| formula | space group | system | method | result |
|---|---|---|---|---|
| Ni2Ag2In5Bi | P3m1 | - | r2SCAN | a 4.536 angstrom; unit-cell parameter c 11.87 angstrom; crystallographic density D_x 8.759 g cm⁻³; mean distance to the closest neighbouring atom 2.764 angstrom |
| Co2S | Cmcm | at 8 gigapascals | r2SCAN+D3(BJ) | a 3.311 angstrom; b lattice parameter 12.84 angstrom; unit-cell parameter c 3.484 angstrom; crystallographic density D_x 6.725 g cm⁻³; mean distance to the closest neighbouring atom 2.128 angstrom; shortest S nearest-neighbour distance 2.122 angstrom |
| ordered Si0.125Ge0.875N2 | R-3 | - | r2SCAN | a 6.578 angstrom; unit-cell parameter c 16.12 angstrom; crystallographic density D_x 6.274 g cm⁻³; mean distance to the closest neighbouring atom 1.635 angstrom |
| Co2Nb | P6_3/mmc | -1% [0001] uniaxial strain | PBEsol | a 4.726 angstrom; unit-cell parameter c 7.574 angstrom; crystallographic density D_x 9.556 g cm⁻³; mean distance to the closest neighbouring atom 2.470 angstrom; shortest Co nearest-neighbour distance 2.334 angstrom; maximum distance from Co to its first-shell neighbors 2.392 angstrom |
| In2PBi | I-42d | - | r2SCAN | a 6.341 angstrom; unit-cell parameter c 12.50 angstrom; crystallographic density D_x 6.205 g cm⁻³; mean distance to the closest neighbouring atom 2.664 angstrom |
| GaNb4C2P | P-6m2 | at 4.5 gigapascals | r2SCAN | a 3.214 angstrom; unit-cell parameter c 12.32 angstrom; crystallographic density D_x 7.475 g cm⁻³; mean distance to the closest neighbouring atom 2.307 angstrom; shortest C nearest-neighbour distance 2.173 angstrom; maximum distance from C to its first-shell neighbors 2.221 angstrom |
| Al3CoMn2 | P4/mmm | (001) biaxial strain, ε = -3% | PBEsol | a 2.684 angstrom; unit-cell parameter c 10.00 angstrom; crystallographic density D_x 5.756 g cm⁻³; mean distance to the closest neighbouring atom 2.500 angstrom; shortest Mn nearest-neighbour distance 2.573 angstrom; maximum distance from Mn to its first-shell neighbors 2.684 angstrom |
| TeOS | P2_1/m | - | r2SCAN+D3(BJ) | a 4.274 angstrom; b lattice parameter 3.574 angstrom; unit-cell parameter c 7.429 angstrom; crystallographic density D_x 5.168 g cm⁻³; mean distance to the closest neighbouring atom 2.124 angstrom; average distance from S to its 2 nearest neighbors 2.504 angstrom |
| rock-salt PbSe | Fm-3m | Lu substituting for Pb, 12.5% Lu | r2SCAN | a 6.140 angstrom; average of the 6 shortest interatomic distances from the doping site 2.891 angstrom; relative change in volume per atom -1.834 % |
| GaInCu2Te4 | I-42m | - | r2SCAN | a 6.141 angstrom; unit-cell parameter c 12.21 angstrom; crystallographic density D_x 5.928 g cm⁻³; mean distance to the closest neighbouring atom 2.618 angstrom; shortest Te nearest-neighbour distance 2.577 angstrom; maximum distance from Te to its first-shell neighbors 2.824 angstrom |
| ZnLi2GeSe4 | Pc | substitutional Br on the Se site (Br_Se) (site 3 of 4), sublattice concentration 1/16 | HSE06 | a 6.594 angstrom; b lattice parameter 7.067 angstrom; unit-cell parameter c 10.51 angstrom; average of the 4 shortest interatomic distances from the doping site 2.652 angstrom; relative change in volume per atom 1.671 % |
| GaCo3Sc4 | P4/mmm | - | PBEsol | a 3.110 angstrom; unit-cell parameter c 12.83 angstrom; crystallographic density D_x 5.708 g cm⁻³; mean distance to the closest neighbouring atom 2.685 angstrom; average distance from Sc to its 13 nearest neighbors 2.864 angstrom |